First-principles data

We ran r2SCAN with HSE06 band edges on an Al antisite on the Cu site (AlCu) in AgCuAl2S4 (I-42m) (defect formation energy minimized over growth conditions) (remark: further charges may be stable) and found that its formation energy with Fermi level in mid gap is 1.85 eV.